Simulation summary

PBE gives Al3CoGa3NiPt2 [Pm] a volume of the conventional unit cell of 152.5 Å³ and a number of atoms in the cell of 10.

PBEsol gives Bi2La4Sb2TiZr3 [C2] a unit cell volume of 652.8 Å³, a number of formula units Z of 2 and a volume per atom of 27.20 Å³.

PBEsol gives CoGeZr [P4/nmm] a volume of the unit cell (6 atoms) of 91.68 Å³ and a volume per atom of 15.28 Å³.

HSE06+D3(BJ) predicts that S6Se2Zr [C2/m] has a cell volume V of 376.7 Å³ and a number of atoms in the cell of 18.

r2SCAN+D4 gives α-CO [P2_13] a unit cell volume of 161.3 Å³ and a number of formula units Z of 4.

MACE-MPA-0 (machine-learned potential) predicts that Cd2K2O4Sr [C2/m] has a volume of the conventional unit cell of 357.3 Å³ and a number of atoms in the cell of 18.

LDA gives Ga7Ru8V7 [Cmmm] a unit cell volume (44 atoms) of 577.3 Å³ and a volume per atom of 13.12 Å³.

r2SCAN+rVV10 gives C8H12Cl3N5Os [C2/c] a volume of the conventional unit cell (Z = 4) of 1278 Å³ and a volume per atom of 11.02 Å³.

r2SCAN predicts that ordered SrZnInAl1.5Ga0.5 [C2] has a unit cell volume of 450.5 Å³ and a number of atoms in the cell of 20.

rev-vdW-DF2 predicts that 2-MnP4 [P-1] has a unit cell volume of 145.6 Å³ and a number of atoms in the cell of 10.

r2SCAN+rVV10 predicts that AlIn3Sr3 [C2/m] has a volume of the conventional unit cell of 892.6 Å³, a number of formula units Z of 4 and a volume per atom of 31.88 Å³.

r2SCAN predicts that Al5MgNi [Pmmn] has a unit-cell volume of 225.7 Å³, a number of atoms in the cell of 14 and a volume per atom of 16.12 Å³.